Formula & Space group & System & Method & Result \\
\hline
Ba3Bi2FeO9 & P-3m1 & - & r2SCAN+U & mean Bader atomic volume of barium 22.7 Å³; mean Bader atomic volume of bismuth 13.0 Å³; mean Bader atomic volume of iron 7.5 Å³; mean Bader atomic volume of oxygen 13.6 Å³ \\
Ca6Se5S & C2/m & at 300 kelvin & r2SCAN+rVV10 & median phonon mean free path for heat conduction 51 nm; median phonon group velocity (heat-carrying modes) 2.6 km/s; median phonon lifetime (heat-carrying modes) 19 ps \\